With PBE, we obtain for CoTe [P6_3/mmc] a volume of the conventional unit cell (4 atoms) of 72.43 Å³ and a volume per atom of 18.11 Å³.
Calculations on Ti2Ta2AlC3 [R-3m] with r2SCAN yield a conventional cell volume (hexagonal axes) of 586.1 Å³, a number of atoms in the cell of 48 and a volume per atom of 12.21 Å³.
Calculations on CoB [Cmcm] with SevenNet-l3i5 (machine-learned potential) yield a unit-cell volume of 62.01 Å³, a number of formula units Z of 4 and a volume per atom of 7.751 Å³.
With SevenNet-0 (machine-learned potential), we obtain for Sb2O5 [Pbam] a volume of the unit cell (Z = 2) of 177.2 Å³.
Calculations on YAuSi [P6_3mc] with HSE06 yield a unit cell volume (6 atoms) of 121.9 Å³.
Calculations on KAg2TaSe4 [Ama2] with r2SCAN+rVV10 yield a cell volume V (32 atoms) of 933.8 Å³.
Calculations on Cs2TlMoF6 [Fm-3m] with r2SCAN yield a cell volume (Z = 4) of 831.2 Å³.
Calculations on Ag4Cu [P4/mmm] with r2SCAN yield a volume of the unit cell of 161.2 Å³ and a number of atoms in the cell of 10.
Calculations on RuCo2Ga4 [I4/mmm] with PBEsol yield a volume of the unit cell of 191.3 Å³ and a number of atoms in the cell of 14.
With HSE06, we obtain for Pd8Si3Ge [I4mm] a volume of the conventional unit cell of 352.9 Å³, a number of atoms in the cell of 24 and a volume per atom of 14.70 Å³.
With r2SCAN, we obtain for FeRhB [Cmcm] a volume of the unit cell of 123.4 Å³ and a number of atoms in the cell of 12.
Calculations on Pb3SnTi2O9 [Cmmm] with r2SCAN yield a unit cell volume of 381.4 Å³ and a number of atoms in the cell of 30.
Calculations on Pb3(AsO4)2 [R-3m] with PBE yield a unit-cell volume (hexagonal axes, Z = 3) of 590.9 Å³ and a volume per atom of 15.15 Å³.
With PET-MAD-S 1.6 (machine-learned potential), we obtain for HfZrO4 [Pmmn] a cell volume V (12 atoms) of 134.5 Å³.
Calculations on cubic CaSiO3 perovskite [Pm-3m] with LDA yield a unit-cell volume of 43.96 Å³ and a number of atoms in the cell of 5.
With HSE06, we obtain for In5N3P2 [R-3m] a volume of the unit cell (hexagonal axes, 30 atoms) of 464.8 Å³.
With r2SCAN+rVV10, we obtain for Y5Al3Se12 [Ia-3d] a cell volume (Z = 8) of 4154 Å³.
Calculations on SrAl2HfO6 [R32] with r2SCAN yield a volume of the unit cell (hexagonal axes) of 304.7 Å³ and a number of formula units Z of 3.
Calculations on Fe3RhPt2 [P3m1] with HSE06 yield a unit cell volume of 84.31 Å³ and a number of formula units Z of 1.
Calculations on LiZnAs [P6_3mc] with PBEsol yield a cell volume V of 98.02 Å³ and a number of formula units Z of 2.
With r2SCAN, we obtain for KLiNb2O4 [P63/mmc] a cell volume of 176.6 Å³ and a number of formula units Z of 2.
Calculations on CaPbBr4 [P2_12_12] with rev-vdW-DF2 yield a volume of the unit cell of 413.5 Å³ and a number of atoms in the cell of 12.
Calculations on SrRuO3 [Cmcm] with PBE yield a cell volume V (Z = 4) of 249.0 Å³.
With r2SCAN, we obtain for TiTc [Pm-3m] a unit cell volume (Z = 1) of 29.52 Å³.
With r2SCAN, we obtain for β-MgPd3 [Pm-3m] a volume of the unit cell (Z = 1) of 60.86 Å³ and a volume per atom of 15.21 Å³.
Calculations on PbSi3C2Ge2 [P3m1] with PET-OMAD-S (machine-learned potential) yield a unit cell volume (8 atoms) of 128.4 Å³ and a volume per atom of 16.05 Å³.
Calculations on RbNa2 [Fd-3m] with r2SCAN yield a unit cell volume of 1286 Å³ and a number of formula units Z of 8.
With PBEsol, we obtain for LiBeP [P-6m2] a unit cell volume (3 atoms) of 43.16 Å³.
With r2SCAN+rVV10, we obtain for Bi3Sb2Br15 [Cmc2_1] a conventional cell volume (80 atoms) of 2521 Å³.
With r2SCANh, we obtain for CuHg(SeO3)2 [P2_1/c] a unit-cell volume of 589.2 Å³ and a number of formula units Z of 4.
With PET-MAD-S 1.6 (machine-learned potential), we obtain for Cs4SnPb3I12 [I4/m] a cell volume V of 1952 Å³, a number of formula units Z of 2 and a volume per atom of 48.80 Å³.
With r2SCAN, we obtain for PdGaSi [F-43m] a cell volume (12 atoms) of 198.6 Å³.